First-principles data

a-SiO$_2$-Nb$_2$O$_5$-ZrO$_2$-TiO$_2$ (molar ratio 68.2:17.6:8.2:5.9) by r²SCAN+rVV10 (remark: a learned potential made the glass; this method failed its lab check; its conductivities tend to be low) → thermal conductivity at 600 K from Allen-Feldman theory 0.903 W/m·K
amorphous C51H49 at 2.168 g/cm³ by r²SCAN+rVV10 (remark: a learned potential made the glass; the glass is under strong stress; this method failed its lab check; its conductivities tend to be low) → thermal conductivity at 600 K from Allen-Feldman theory 1.85 W/m·K